When Cu2Ta4O11 (space group C2/c) (compare: mixture) is calculated with PBEsol against the same mixture relaxed again, the PBEsol energy relative to the mixture of competing phases is 28 meV per atom.